{"compound": "Al4CuTaTiMg", "space_group": "#25", "method": "r2SCAN meta-GGA", "cell volume V (8 atoms) [Å³]": 124.6}
{"compound": "SiGeO4", "space_group": "#109", "method": "DFT (PBEsol)", "volume of the unit cell [Å³]": 207.2, "number of formula units Z": 4, "volume per atom [Å³]": 8.634}
{"compound": "Zr3NbC2N2", "space_group": "R-3m", "method": "DFT (PBEsol)", "cell volume V (hexagonal axes, Z = 3) [Å³]": 283.8}
{"compound": "In2MgSe4", "space_group": "#227", "method": "r2SCAN+rVV10", "unit cell volume (56 atoms) [Å³]": 1438, "volume per atom [Å³]": 25.68}
{"compound": "tetragonal YSF", "method": "GAM", "cell volume (6 atoms) [Å³]": 100.1}
{"compound": "ordered NbPSe0.25S0.75", "space_group": "#5", "method": "DFT (PBEsol)", "unit-cell volume [Å³]": 385.9, "number of atoms in the cell": 24}
{"compound": "Ni3Ru5", "space_group": "#65", "method": "DFT (PBEsol)", "unit-cell volume [Å³]": 197.2, "number of formula units Z": 2}
{"compound": "HgPbSe2", "space_group": "#115", "method": "DFT-LDA", "volume of the unit cell [Å³]": 129.7, "number of atoms in the cell": 4}
{"compound": "ReNi7", "space_group": "Fm-3m", "method": "TM", "remark": "doubtful", "conventional cell volume (32 atoms) [Å³]": 350.4}
{"compound": "SiC7", "space_group": "#215", "method": "non-SCC DFTB+LJ (tight binding)", "unit cell volume (8 atoms) [Å³]": 58.28}
{"compound": "Hg2SiTe4", "space_group": "#121", "method": "r2SCAN meta-GGA", "unit-cell volume (14 atoms) [Å³]": 485.5, "volume per atom [Å³]": 34.68}
{"compound": "PtRbCsH2", "space_group": "#160", "method": "SevenNet-l3i5 (machine-learned potential)", "remark": "doubtful: it relaxed to a cell whose proportions differ from the given one's by over 8%", "cell volume (hexagonal axes) [Å³]": 477.2, "number of formula units Z": 3}
{"compound": "Ga2HgAg2Te5", "space_group": "#8", "method": "HSE06+D3", "unit-cell volume [Å³]": 601.4, "number of atoms in the cell": 20}
{"compound": "Cu3AgO4", "space_group": "#84", "method": "r2SCAN meta-GGA", "unit cell volume [Å³]": 179.4, "number of formula units Z": 2}
{"compound": "Al2Y6N", "space_group": "#225", "method": "DFT (PBEsol)", "volume of the conventional unit cell [Å³]": 854.1, "number of formula units Z": 4}
{"compound": "Ga3Zr3C", "space_group": "#227", "method": "r2SCAN meta-GGA", "volume of the conventional unit cell (112 atoms) [Å³]": 1874}
{"compound": "MnV3", "space_group": "#123", "method": "mBEEF", "volume of the unit cell [Å³]": 49.04, "number of formula units Z": 1, "volume per atom [Å³]": 12.26}
{"compound": "AlScO3", "space_group": "#167", "method": "r2SCAN meta-GGA", "unit cell volume (hexagonal axes) [Å³]": 282.5, "number of atoms in the cell": 30}
{"compound": "Hf2ReIr", "space_group": "Fm-3m", "method": "r2SCAN meta-GGA", "unit cell volume (Z = 4) [Å³]": 276.5}
{"compound": "potarite (HgPd)", "space_group": "#123", "method": "DFT (PBEsol)", "unit cell volume (2 atoms) [Å³]": 34.19}
{"compound": "SnGeTeSe", "space_group": "#186", "method": "r2SCAN meta-GGA", "volume of the conventional unit cell [Å³]": 239.3, "number of formula units Z": 2}
{"compound": "InTa", "space_group": "#221", "method": "PET-MAD-S 1.6 (machine-learned potential)", "unit cell volume [Å³]": 38.67, "number of formula units Z": 1}
{"compound": "ScCu2GaO4", "space_group": "C2/m", "method": "MACE-MPA-0 (machine-learned potential)", "unit-cell volume [Å³]": 196.8, "number of formula units Z": 2}
{"compound": "K2ScInCl6", "space_group": "R-3", "method": "r2SCAN meta-GGA", "cell volume V (hexagonal axes, Z = 3) [Å³]": 925.9}